DFT results

Compound, Symmetry, System, Functional, Input longitudinal modulus for the AMSET calculation [GPa]
tetragonal LiMgSb, No. 129, "temperature: 900, bands: hse06, carriers: holes, doping: 19", strained cells' stresses (r2SCAN+rVV10), 48